DFT results

SrAg2F4 (I4/mmm) by r2SCAN+rVV10 -> unit cell volume 401.0 Å³, number of formula units Z 4
cadmium magnesium sulfide Cd3Mg2S5 (I-4m2) by PET-OMAD-S (machine-learned potential) -> unit cell volume (20 atoms) 476.3 Å³
yttrium gold telluride Y2AuTe (Cmcm) by r2SCAN+rVV10 -> unit cell volume (16 atoms) 422.2 Å³
Cd4Zn4S7Se (P3m1) by optB88-vdW -> unit cell volume 377.7 Å³, number of formula units Z 1
Ca3PClIBr (Pmmm) by HSE -> unit cell volume 209.7 Å³, number of atoms in the cell 7
silver arsenide Ag3As11 (Cm) by GGA-PBEsol -> unit cell volume (Z = 2) 675.3 Å³
copper mercury tin selenide Cu2Hg2SnSe5 (Cc) by r2SCAN+rVV10 -> unit cell volume (40 atoms) 1006 Å³
lanthanum yttrium lutetium oxide La2YLuO6 (Pm) by PET-OMat-S (machine-learned potential) -> unit cell volume (Z = 1) 148.8 Å³
Mg2Hg2S3Se (P3m1) by PW91 -> unit cell volume (8 atoms) 207.0 Å³, volume per atom 25.88 Å³
RbCdPuTe3 (Cmcm) by r2SCAN+rVV10 -> unit cell volume 865.2 Å³, number of atoms in the cell 24, volume per atom 36.05 Å³
Sc2PdAu intermetallic (Fm-3m) by r²SCAN -> unit cell volume (16 atoms) 298.1 Å³
iron palladium arsenide FePdAs (P21/m) by r²SCAN -> unit cell volume 87.84 Å³, number of atoms in the cell 6, volume per atom 14.64 Å³